r2SCAN+rVV10 shifted to the HSE06 gap run on Na4P2Se6 (C2/m) finished: long-wavelength refractive index = 2.21, high-frequency dielectric constant = 4.90, n(589 nm) = 2.33, birefringence Δn at long wavelengths = 0.223, birefringence at 589 nm = 0.259, reciprocal dispersive power = 13